Computed values

According to DFT-PBEsol, GaInN2 (#115) (remark: doubtful: the gap is so narrow that the bands may be inverted) has a directionally averaged hole effective mass (harmonic mean) of 0.109 mₑ.